Calculated properties

compound & system & method & remark & result \\
\hline
O0.6667Hf0.3333 glass & In incorporated on the Hf site (InHf), ⟨…⟩ over sites & DFT-HSE06 & this method missed its lab check; a learned potential made the glass; only 1 of 6 sites gave a value & vertical trap level above the valence band edge for q = -1 → 0 -0.03 eV; E_c − E_vert(-1→0) 5.78 eV \\
O0.6364La0.1818Si0.1818 glass & La vacancy (VLa), ⟨…⟩ over sites & DFT-HSE06 & this method missed its lab check; a learned potential made the glass; only 2 of 6 sites gave a value & vertical trap level above the valence band edge for q = -3 → -2 0.36 eV; E_c − E_vert(-3→-2) 5.46 eV \\
O0.6667Te0.3333 glass & O vacancy (VO), ⟨…⟩ over sites & DFT-HSE06 & this method missed its lab check; a learned potential made the glass & vertical trap level above the valence band edge for q = +1 → +2 0.37 eV; E_c − E_vert(+1→+2) 3.55 eV; vertical trap level above the valence band edge for q = +1 → 0 2.96 eV; E_c − E_vert(+1→0) 0.96 eV; vertical trap level above the valence band edge for q = 0 → +1 0.68 eV; E_c − E_vert(0→+1) 3.24 eV \\
Si0.4N0.4O0.2 glass & Te incorporated on the Si site (TeSi), ⟨…⟩ over sites & DFT-HSE06 & this method missed its lab check in oxides; a learned potential made the glass & vertical trap level above the valence band edge for q = +2 → +1 1.90 eV; E_c − E_vert(+2→+1) 2.88 eV; vertical trap level above the valence band edge for q = -1 → 0 1.93 eV; E_c − E_vert(-1→0) 2.75 eV \\
O0.7143Ta0.2857 glass & Sc incorporated on the Ta site (ScTa), ⟨…⟩ over sites & DFT-HSE06 & this method missed its lab check; a learned potential made the glass & vertical trap level above the valence band edge for q = -1 → -2 3.26 eV; E_c − E_vert(-1→-2) 1.63 eV \\
N-Si glass (42.9 at.% Si, balance N) & Ca incorporated on the Si site (CaSi), ⟨…⟩ over sites & DFT-HSE06 & this method missed its lab check in oxides; a learned potential made the glass; only 1 of 6 sites gave a value & vertical trap level above the valence band edge for q = -2 → -1 0.82 eV; E_c − E_vert(-2→-1) 3.66 eV \\
amorphous HfSiO4 & C on O's site, mean over sites & DFT-HSE06 & this method missed its lab check; a learned potential made the glass & vertical trap level above the valence band edge for q = +2 → +1 4.33 eV; E_c − E_vert(+2→+1) 1.64 eV; vertical trap level above the valence band edge for q = +1 → +2 0.80 eV; E_c − E_vert(+1→+2) 5.14 eV; vertical trap level above the valence band edge for q = +1 → 0 4.67 eV; E_c − E_vert(+1→0) 1.27 eV \\
O0.4545Hf0.1818Si0.1818N0.1818 glass & Nb incorporated on the Hf site (NbHf), ⟨…⟩ over sites & DFT-HSE06 & this method missed its lab check in oxides; a learned potential made the glass & vertical trap level above the valence band edge for q = +1 → 0 3.80 eV; E_c − E_vert(+1→0) 0.62 eV; vertical trap level above the valence band edge for q = 0 → +1 1.82 eV; E_c − E_vert(0→+1) 2.57 eV; vertical trap level above the valence band edge for q = -1 → 0 2.50 eV; E_c − E_vert(-1→0) 1.93 eV \\
amorphous ZrO2 & Se on O's site, mean over sites & DFT-HSE06 & this method missed its lab check; a learned potential made the glass; only 3 of 6 sites gave a value & vertical trap level above the valence band edge for q = -1 → 0 3.61 eV; E_c − E_vert(-1→0) 1.65 eV \\